Ca₆Ni₂Sn (Immm)
functional: r2SCAN
unit cell volume: 1009 Å³
number of atoms in the cell: 36

SrAl (I4/mmm)
functional: PET-OMAD-S (machine-learned potential)
unit cell volume (Z = 8): 467.0 Å³

MnFeB₂ (Pmc2₁)
functional: MACE-MPA-0 (machine-learned potential)
unit cell volume: 62.90 Å³
number of formula units Z: 2
volume per atom: 7.863 Å³

ordered AlTe₀.₂₅Se₀.₂₅S₀.₅ (P3m1)
functional: LDA
unit cell volume: 189.7 Å³
number of atoms in the cell: 8
volume per atom: 23.72 Å³